First-principles data

Crystal, Symmetry, Functional, Remark, Result
TaRu3Ga2, P4/mmm, DFT-LDA, -, volume of the unit cell (6 atoms) 83.17 Å³; volume per atom 13.86 Å³
MnWB, P4/mbm, MACE-MPA-0 (machine-learned potential), -, volume of the unit cell 127.5 Å³; number of atoms in the cell 12; volume per atom 10.63 Å³
GaAl7N8, P4/mmm, MACE-MPA-0 (machine-learned potential), -, volume of the unit cell (16 atoms) 135.9 Å³; volume per atom 8.495 Å³
Ba3Sr3SnPb2Ge3, C2, r²SCAN, -, volume of the unit cell 838.8 Å³; number of formula units Z 2; volume per atom 34.95 Å³
YCuZn6, R-3m, r²SCAN, -, volume of the unit cell (hexagonal axes) 384.0 Å³; number of formula units Z 3; volume per atom 16.00 Å³
Pb4SiGe3, R3m, SevenNet-l3i5 (machine-learned potential), doubtful: it relaxed to a cell whose proportions differ from the given one's by over 8%, "volume of the unit cell (hexagonal axes, 24 atoms) 763.8 Å³"
Cs2Rb2AuIBr2, Cmmm, r²SCAN, -, volume of the unit cell 766.3 Å³; number of formula units Z 2
KLaZr2O6, Amm2, SevenNet-l3i5 (machine-learned potential), -, volume of the unit cell (Z = 2) 295.1 Å³
Li2C6I, R3m, r2SCANh, -, volume of the unit cell (hexagonal axes) 346.7 Å³; number of atoms in the cell 27; volume per atom 12.84 Å³
MgCdZn2Te4, I-4, r²SCAN, -, volume of the unit cell 502.4 Å³; number of formula units Z 2
C13H12AgN3O3, P-1, r2SCAN+rVV10, -, volume of the unit cell 608.0 Å³; number of atoms in the cell 64; volume per atom 9.500 Å³
Ti3TaIn2C2, P3m1, MACE-MPA-0 (machine-learned potential), -, volume of the unit cell 123.5 Å³; number of formula units Z 1